compound, symmetry, theory, remark, result
L12 TiPt3, -, LDA, -, cell volume V 58.10 Å³; number of formula units Z 1; volume per atom 14.52 Å³
B1 PbSe, -, PET-OMAD-S (machine-learned potential), -, unit cell volume 227.5 Å³; number of atoms in the cell 8
Ga5AlAs6, P3m1, PBEsol, -, cell volume 272.8 Å³; number of formula units Z 1
AgIn5Se8, P-42m, r²SCAN+rVV10, -, conventional cell volume (14 atoms) 395.5 Å³
PbHgSeTe, P3m1, r2SCAN, -, unit cell volume (8 atoms) 300.9 Å³; volume per atom 37.62 Å³
SnNb(PO4)2, C2/m, r2SCAN, -, cell volume V 328.3 Å³; number of formula units Z 2; volume per atom 13.68 Å³
Sc2MoO6, P42/mnm, r²SCAN+U, -, volume of the conventional unit cell 210.2 Å³; number of formula units Z 2
LiAsSe2, C2/m, PBE+D2, -, volume of the unit cell 330.0 Å³; number of formula units Z 4
Ba4CaCdBi4, I222, PBEsol, -, unit cell volume 798.2 Å³; number of formula units Z 2
Hf5CrN6, C2/m, SevenNet-0 (machine-learned potential), not the ground state, volume of the unit cell 272.3 Å³; number of atoms in the cell 24
Ag3NbSe2Te2, Fmm2, PET-OMat-S (machine-learned potential), -, unit-cell volume (Z = 4) 871.5 Å³
Au, Im-3m, PBEsol, -, cell volume (2 atoms) 34.02 Å³